Q: What does r²SCAN give for Nb₃V₃Sn₂ (space group R32, no. 155)?
A: The net magnetization is 0.30 μ_B/atom.